Computed values

tetragonal Nb<sub>2</sub>ScSi (P4/mmm); HISS; volume per atom: 17.3 A^3/atom